DFT results

orthorhombic Au₃Ga₂Bi (space group Pmmn, no. 59) by DFT-r2SCAN -> elastic stiffness constant C11 83.6 GPa, elastic stiffness constant C12 69.1 GPa, elastic stiffness constant C13 61.1 GPa, elastic stiffness constant C22 126 GPa, elastic stiffness constant C23 71.2 GPa, elastic stiffness constant C33 186 GPa
monoclinic Ra₂Cu₂PuSe₅ (space group C2/m, no. 12) by r2SCAN+rVV10 -> m_h* along b 1.4 mₑ, hole effective mass at 12° from the c axis 1.4 mₑ, hole effective mass at 12° from the normal to the bc plane 6.1 mₑ
(101) tetragonal Ga₄GeSb₂Te surface (space group I4̄2m, no. 121), outermost layer half a plane of Te, subsurface Ga by r2SCAN+rVV10 -> computed surface gap 0.56 eV
Y6Ir5Ag (space group Immm) by DFT-r2SCAN -> unscreened plasma energy of the conduction electrons 4.23 eV, minimum unscreened plasma energy over polarizations 3.53 eV, lowest plasmon energy ħω_pl 10.76 eV, −ε′/ε″ (633 nm) 0.57, solar energy absorption of an opaque layer 38 %, daylight transmittance of a 10 nm film 44 %
tetragonal LaNi₂SnAs (space group P4/nmm, no. 129) by DFT-r2SCAN -> electric field gradient V_zz at As -9.67 ×10²¹ V/m², EFG asymmetry parameter η at the As site 0.00, modulus of the arsenic nuclear quadrupole coupling e²Qq/h 72.7 MHz, highest ν_NQR(As) 36.4 MHz
rhombohedral PrAlO₃ (space group R3̄c, no. 167) by DFT-HSE06 (remark: 4f levels left out) -> computed E_g 5.45 eV
Ti3PdIn4 (space group P4/mmm) by DFT-r2SCAN -> net spin moment 0.00 μB per atom
tetragonal RbIn₄I₅ (space group I4/m, no. 87) by DFT-HSE06 (remark: doubtful: it includes the strain energy of another functional's geometry) -> formation enthalpy -0.80 eV atom⁻¹
Pt2AgZn (space group P4/mmm), at 6 GPa by DFT-PBEsol -> volume per atom 14.4 A^3/atom
monoclinic BaAl₂As₂ (space group P2₁/c, no. 14), neutral Al monovacancy (V_Al), Wyckoff position 4e at (0.44, 0.01, 0.77), Al-rich limit by r2SCAN+rVV10 -> energy of formation 2.18 eV
monoclinic Au₆InAl (space group C2/m, no. 12) by DFT-r2SCAN -> volume-normalised absorption cross-section of a small spherical particle in water over 400–700 nm 21 μm²/μm³, volume-normalised absorption cross-section of a small spherical particle in water over 700–1350 nm 2.4 μm²/μm³
tetragonal Ba₂CuTeO₆ (space group I4/mmm, no. 139) by DFT-r2SCAN -> √⟨u_c²⟩ of Ba at 298 K 0.083 Å, rms vibrational amplitude of barium in a direction perpendicular to c at 298 K 0.073 Å, √⟨u_c²⟩ of Cu at 298 K 0.099 Å, rms vibrational amplitude of copper in a direction perpendicular to c at 298 K 0.063 Å, √⟨u_c²⟩ of Te at 298 K 0.061 Å, rms vibrational amplitude of tellurium in a direction perpendicular to c at 298 K 0.054 Å